formula & symmetry & method & result \\
\hline
Ta$_{2}$Nb$_{2}$MoC$_{5}$ & Imm2, no. 44 & GGA-PBE & unit cell volume (Z = 2) 221.7 Å³ \\
PbSn$_{2}$ZnS$_{4}$ & Pmm2, no. 25 & DFT-LDA & conventional cell volume (Z = 1) 178.1 Å³ \\
CoPt$_{2}$Zn & Pmmm, no. 47 & r2SCAN meta-GGA & unit-cell volume 55.48 Å³; number of atoms in the cell 4; volume per atom 13.87 Å³ \\
CdZnSi$_{2}$Sb$_{3}$P & P1, no. 1 & GGA-PBEsol & unit cell volume 207.6 Å³; number of formula units Z 1; volume per atom 25.95 Å³ \\
LuMg4RbSb4 & P2/m & GGA-PBE & cell volume (10 atoms) 300.7 Å³ \\
Mo$_{2}$TaW$_{2}$N$_{5}$ & P3m1, no. 156 & r2SCAN meta-GGA & unit cell volume 102.7 Å³; number of formula units Z 1 \\
CdHg$_{3}$S$_{4}$ & Cm, no. 8 & GGA-PBEsol & unit cell volume (16 atoms) 405.6 Å³ \\
copper chromate & C2/c, no. 15 & r2SCAN+U & unit cell volume 292.3 Å³; number of formula units Z 4 \\
FrRbK$_{2}$OI$_{2}$ & I4mm, no. 107 & r2SCAN meta-GGA & volume of the conventional unit cell (14 atoms) 557.6 Å³ \\
MgZn3Se4 & P-43m & r2SCAN meta-GGA & unit cell volume (8 atoms) 188.9 Å³ \\
CoRhAs & P-62m & GGA-PBEsol & unit cell volume 120.3 Å³; number of atoms in the cell 9 \\
zirconium titanate & P2$_{1}$/m, no. 11 & PET-OMat-S (machine-learned potential) & cell volume (12 atoms) 229.7 Å³ \\
Ba$_{2}$IrO$_{4}$ & I4/mmm, no. 139 & HSE06 hybrid DFT & volume of the conventional unit cell 211.9 Å³; number of formula units Z 2; volume per atom 15.14 Å³ \\
BaN2 & C2/c & r2SCAN meta-GGA & volume of the conventional unit cell 221.0 Å³; number of atoms in the cell 12; volume per atom 18.42 Å³ \\
NaCrBr$_{4}$ & C2/m, no. 12 & r2SCAN+U+rVV10 & volume of the conventional unit cell 321.6 Å³; number of atoms in the cell 12; volume per atom 26.80 Å³ \\
BaCdBiH & P4/nmm & r2SCAN meta-GGA & unit cell volume (Z = 2) 212.1 Å³ \\